First-principles data

FeCo2Si6 (P-3m1)
functional: r²SCAN
total magnetic moment: 0.00 μB/formula unit